compound; space group; theory; result; measured
E-type ytterbium(III) sulfide (Yb2S3); -; r2SCAN; "energy above the ground-state hull 96 meV per atom; cohesive energy 4.57 eV per atom; electronic density of states at the Fermi level N(EF) 0.38 per eV per atom; bare Sommerfeld coefficient 4.45 mJ/(mol K²); density 6.03 g/cm^3; formation energy with SOC -2.032 eV per atom"; density = 6.04 g/cm³ (rhombohedral, theoretical density)
HfTi2Ni2Pd2As4; Pm; r2SCAN; "energy above the ground-state hull 31 meV per atom; cohesive energy 4.83 eV per atom; electronic density of states at the Fermi level N(EF) 0.16 per eV per atom; bare Sommerfeld coefficient 4.2 mJ/(mol K²); density 8.54 g/cm^3; formation energy with SOC -0.759 eV per atom"; -
cubic CeRh₃; Pm-3m, No. 221; r2SCAN; "energy above the ground-state hull 0.0 meV per atom; cohesive energy 5.73 eV per atom; electronic density of states at the Fermi level N(EF) 0.78 per eV per atom; bare Sommerfeld coefficient 7.36 mJ/(mol K²); density 11.37 g/cm^3"; Sommerfeld coefficient = 14 mJ/(mol K²) (AuCu3 type)
rhombohedral Sc₂Fe₃Si; R-3m, No. 166; r2SCAN; "energy above the ground-state hull 21 meV per atom; cohesive energy 4.87 eV per atom; electronic density of states at the Fermi level N(EF) 0.55 per eV per atom; bare Sommerfeld coefficient 7.80 mJ/(mol K²); density 5.45 g/cm^3"; -